DFT results

r²SCAN predicts that C2 Co1 Lu1 in Amm2 has a net moment of 0.00 μB/formula unit.